Calculated properties

| Crystal | Symmetry | Method | Remark | Result |
|---|---|---|---|---|
| Ti3RuGa2Ge3 | P63/mcm | DFT-r2SCAN | - | unit cell volume (18 atoms) 280.6 Å³ |
| ordered Ge0.5Si0.5 | Iba2, #45 | GFN1-xTB (tight binding) | - | unit cell volume 340.6 Å³; number of atoms in the cell 16 |
| LuBr2 (lutetium bromide) | P6_3/mmc, #194 | DFT-PBE | - | unit cell volume 194.0 Å³; number of atoms in the cell 6; volume per atom 32.34 Å³ |
| Ni2MnSe3 (nickel manganese selenide) | P6_3/mcm, #193 | r²SCAN+rVV10 | - | unit cell volume 205.2 Å³; number of atoms in the cell 12 |
| SnSi11 (tin silicide) | C2, #5 | DFT (LDA) | doubtful: it relaxed to a cell whose proportions differ from the given one's by over 8% | unit cell volume 498.2 Å³; number of formula units Z 2 |
| intermetallic CoNiCu2 | Pmmm, #47 | MACE-MPA-0 (machine-learned potential) | - | unit cell volume 45.92 Å³; number of formula units Z 1; volume per atom 11.48 Å³ |
| Ca6HfO8 (calcium hafnium oxide) | Fm-3m, #225 | DFT-r2SCAN | - | unit cell volume 863.4 Å³; number of formula units Z 4 |
| ordered Sc0.25Al0.75N | R3m, #160 | DFT-r2SCAN | - | unit cell volume (hexagonal axes, 24 atoms) 273.4 Å³ |
| Mg2CoWO6 (magnesium cobalt tungsten oxide) | R3, #146 | r²SCAN+U | - | unit cell volume (hexagonal axes, 60 atoms) 634.2 Å³; volume per atom 10.57 Å³ |
| NdFeGe2 (neodymium iron germanide) | P-1, #2 | DFT-r2SCAN | - | unit cell volume 155.0 Å³; number of formula units Z 2 |
| YSc2In2N5 (yttrium scandium indium nitride) | Imm2, #44 | PET-MAD-S 1.6 (machine-learned potential) | - | unit cell volume (Z = 2) 249.4 Å³ |
| LaRu2GeN | Cmcm | DFT-r2SCAN | - | unit cell volume 325.6 Å³; number of formula units Z 4 |
| intermetallic CaZr4Zn5 | P4/mmm, #123 | r²SCAN+D3(BJ) | - | unit cell volume 189.0 Å³; number of atoms in the cell 10 |
| BaLuCuSe3 | Cmcm | PBEsol0 | - | unit cell volume 585.4 Å³; number of formula units Z 4; volume per atom 24.39 Å³ |
| Sc3PS2 | Immm, #71 | DFT-HSE06 | - | unit cell volume 214.5 Å³; number of atoms in the cell 12 |
| LiMg2Mn2Te5 (lithium magnesium manganese telluride) | C2, #5 | DFT-r2SCAN | - | unit cell volume 641.8 Å³; number of formula units Z 2 |
| intermetallic CsFeAl2 | P4/nmm, #129 | DFT-PBEsol | - | unit cell volume 225.0 Å³; number of atoms in the cell 8; volume per atom 28.12 Å³ |
| BaSrPbZrO6 | F-43m | DFT-PBEsol | - | unit cell volume 594.9 Å³; number of formula units Z 4 |
| AgHf2N3 (silver hafnium nitride) | R-3m, #166 | DFT-PBEsol | - | unit cell volume (hexagonal axes) 242.1 Å³; number of atoms in the cell 18 |
| LiSr2CuO4 | P4/mmm | optB86b-vdW | - | unit cell volume 105.5 Å³; number of atoms in the cell 8 |
| Ga2Al3P4As | R3m, #160 | MACE-MPA-0 (machine-learned potential) | - | unit cell volume (hexagonal axes) 637.5 Å³; number of atoms in the cell 30 |
| VWGe4 (vanadium tungsten germanide) | C2/m, #12 | DFT-r2SCAN | - | unit cell volume (Z = 2) 177.2 Å³ |
| MgMoO4 (magnesium molybdate) | I4_1/amd, #141 | DFT-r2SCAN | - | unit cell volume 300.2 Å³; number of atoms in the cell 24 |
| LiRh3O6 (lithium rhodium oxide) | I4_1/amd, #141 | DFT-r2SCAN | - | unit cell volume (80 atoms) 932.8 Å³ |